{"formula": "LaMoN3", "sg": "R3c", "xc": "r²SCAN, harmonic", "min. optical phonon freq. at Γ (DFT-r2SCAN, neg. if imag.) [cm⁻¹]": 93, "largest vibrational wavenumber at the Brillouin-zone centre (r2SCAN, LO shift omitted) [cm⁻¹]": 942, "min. cell-doubling phonon freq. (r2SCAN, imaginary as negative) [cm⁻¹]": 72, "largest imaginary phonon frequency (r2SCAN, given as negative, 0 if none) [cm⁻¹]": 0, "r²SCAN maximum phonon frequency ω_max [cm⁻¹]": 942, "centre of gravity of the r²SCAN vibrational density of states [cm⁻¹]": 354}
{"formula": "monoclinic Cd₃ZnSe₂Te₂", "sg": "#6", "case": "Cu_Cd center (site 2 of 3), sublattice concentration 1/12", "xc": "r²SCAN", "lattice parameter a [Å]": 7.226, "b-axis lattice constant [Å]": 4.332, "length of lattice vector c [Å]": 7.561, "average distance from the impurity site to the 4 nearest atoms [Å]": 2.505, "volume change per atom [%]": -2.280}
{"formula": "tetragonal Sc₂Pd₄GaAl", "sg": "#123", "xc": "r²SCAN", "remark": "metallic, and in good metals electrons carry most of the heat", "B/G ratio": 3.49, "longitudinal wave velocity [km/s]": 4.96, "sound velocity vT (shear mode) [km/s]": 2.26, "average sound velocity [km/s]": 2.54, "Debye temperature [K]": 301, "κph,min [W m-1 K-1]": 0.83}
{"formula": "ThP(100)/LaYO₃(100) interface", "xc": "r²SCAN+rVV10", "closest atomic contact across the interface [Å]": 2.21, "interface dipole (ID) [eV]": 0.53}
{"formula": "cubic Hf₃TiRh₄Bi₄", "sg": "#215", "xc": "LDA", "conduction-band effective mass [m_0]": 0.20}
{"formula": "orthorhombic MgCdHgTe₃", "sg": "#44", "xc": "PBEsol", "hole effective mass (harmonic mean over directions) [m_0]": 0.162, "arithmetic mean of the Voigt and Reuss shear moduli [GPa]": 13.11, "aggregate Young's modulus Y (VRH) [GPa]": 35.42, "Poisson's ratio (Hill)": 0.351, "speed of sound (longitudinal, polycrystalline) [km/s]": 3.118}
{"formula": "orthorhombic NbMnB₃", "sg": "#63", "xc": "r²SCAN", "Mn quadrupolar coupling constant CQ (absolute value) [MHz]": 26.6, "highest ν_NQR(Mn) [MHz]": 7.86}
{"formula": "orthorhombic La₂In₅Sn", "sg": "#55", "xc": "r²SCAN", "interband contribution to ε2 at 0.5 eV": 86, "interband contribution to ε2 at 0.75 eV": 37, "interband contribution to ε2 at 1 eV": 34, "interband contribution to ε2 at 1.25 eV": 34, "interband contribution to ε2 at 1.5 eV": 35, "interband contribution to ε2 at 2 eV": 21}
{"formula": "rhombohedral Tl₃Np₃ZrS₈", "sg": "#166", "xc": "HSE06", "calculated band gap [eV]": 0.9}
{"formula": "monoclinic Rb₂UAs₂S₆", "sg": "#12", "xc": "r²SCAN+rVV10 shifted to the HSE06 gap", "refractive index in the long-wavelength limit": 2.39, "optical dielectric constant": 5.71, "refractive index at 589 nm": 3.07, "long-wavelength birefringence": 0.264, "589 nm birefringence": 0.880, "energy at which direct absorption first reaches 1 per micrometre [eV]": 2.06}
{"formula": "tetragonal LaNiAgSn₂", "sg": "#129", "xc": "r²SCAN", "Vzz(La) [×10²¹ V/m²]": 4.86, "(Vxx − Vyy)/Vzz at the La site": 0.00, "La quadrupolar coupling constant CQ (absolute value) [MHz]": 24.2, "highest ν_NQR(La) [MHz]": 5.19, "Vzz(Ni) [×10²¹ V/m²]": -1.42, "(Vxx − Vyy)/Vzz at the Ni site": 0.00}
{"formula": "rhombohedral sodium yttrium oxide", "sg": "#166", "xc": "r²SCAN", "mass density [g/cm³]": 4.33, "energy relative to competing phases [meV per atom]": 10, "cohesion energy [eV per atom]": 5.76}
{"formula": "tetragonal barium hafnium sulfide", "sg": "#127", "xc": "r²SCAN", "electron eff. mass (ab plane) [m_0]": 0.41, "electron m* (∥ c) [m_0]": 0.21}
{"formula": "C22H34CoN2O20Zn", "sg": "P-1", "xc": "r²SCAN+U+rVV10", "width of the fully spin-polarized energy window below the VBM [eV]": 0.13, "CBM offset between the two spin channels [eV]": 0.00}
{"formula": "cubic barium metastannate", "sg": "#221", "case": "Dy_Ba center, at the allowed chemical potentials that minimize its formation energy", "xc": "r²SCAN with HSE06 band edges", "remark": "further charges may be stable", "formation energy at the VBM for charge state +1 [eV]": -1.36, "formation energy at the VBM for charge state 0 [eV]": 1.15}
{"formula": "hexagonal NbMn₂", "sg": "#194", "case": "dilute Sn solute", "xc": "r²SCAN", "remark": "it replaces Nb; with a chemical potential of -0.17 eV for the replaced atom", "ΔH_sol (elemental solute reference) [eV]": -0.15}
{"formula": "tetragonal FePd₄Ni₄", "sg": "#139", "case": "+1.5% (110) biaxial strain", "xc": "PBEsol", "magnetization M [Bohr magnetons per atom]": 0.8}
{"formula": "CuMg14ZnO16", "sg": "Pmmm", "xc": "HSE06", "calculated band gap [eV]": 3.0}
{"formula": "La2Rh2In", "sg": "Immm", "xc": "r²SCAN", "5s-projected electron count per In site in the occupied bands": 1.1, "indium 5s band centre (filled states only, Fermi level at zero) [eV]": -6.03, "5p-projected electron count per In site in the occupied bands": 2.0, "indium 5p band centre (filled states only, Fermi level at zero) [eV]": -2.27}
{"formula": "monoclinic MgMn₅Se₆", "sg": "#12", "xc": "r²SCAN", "heat of formation [eV per atom]": -1.0}
{"formula": "orthorhombic GaAl₂B₂N₅", "sg": "#44", "xc": "LDA", "remark": "doubtful: it includes the strain energy of another functional's geometry", "heat of formation [eV per atom]": -1.2}
{"formula": "cubic TmNi₄In", "sg": "#216", "xc": "r²SCAN", "R(450 nm) [%]": 46, "R(550 nm) [%]": 49, "R(633 nm) [%]": 60, "R(650 nm) [%]": 63}
{"formula": "Na3TlO2", "sg": "Pnma", "xc": "r²SCAN", "constant-volume specific heat (Cv, 298 K) [kJ/(kg K)]": 0.442}
{"formula": "tetragonal ZrAg₂ (101) surface", "sg": "#139", "case": "outermost layer Zr, subsurface Ag", "xc": "r²SCAN", "workfunction [eV]": 3.5}